BeZn2PbTe4 in P-42m, tetragonal
functional: r2SCAN meta-GGA
unit cell volume (8 atoms): 249.9 Å³

wurtzite GaAs
functional: Tersoff (force field)
unit cell volume: 90.31 Å³
number of atoms in the cell: 4

BaMgO2 in Pmma
functional: PET-OMat-S (machine-learned potential)
conventional cell volume: 161.7 Å³
number of formula units Z: 2

LaV3O9 in Pna2_1, orthorhombic
functional: GGA-PBEsol
conventional cell volume: 559.0 Å³
number of formula units Z: 4

AlIrO3 in C2/m
functional: r2SCAN meta-GGA
cell volume V: 216.4 Å³
number of formula units Z: 4

Hf4NbMoC2N4 in P1, triclinic
functional: PET-MAD-S 1.6 (machine-learned potential)
conventional cell volume: 135.7 Å³
number of atoms in the cell: 12

Ge3As4 in P-43m, cubic
functional: TPSS
unit cell volume (Z = 1): 165.8 Å³
volume per atom: 23.68 Å³

YSc2GaN4 in P1, triclinic
functional: GGA-PBEsol
volume of the conventional unit cell (8 atoms): 93.55 Å³
volume per atom: 11.69 Å³

Cr3N2 in R-3c, rhombohedral
functional: MS-PBEl
cell volume V (hexagonal axes): 271.4 Å³
number of atoms in the cell: 30

MgPbTi2O6 in Pmm2, orthorhombic
functional: MACE-MPA-0 (machine-learned potential)
unit cell volume: 137.3 Å³
number of formula units Z: 1

HfO2 in C2/m, monoclinic
functional: SevenNet-l3i5 (machine-learned potential)
unit-cell volume (24 atoms): 352.4 Å³
volume per atom: 14.68 Å³

chalcopyrite ZnGeP2 in I-42d
functional: HSE06+D3
unit cell volume: 310.1 Å³
number of atoms in the cell: 16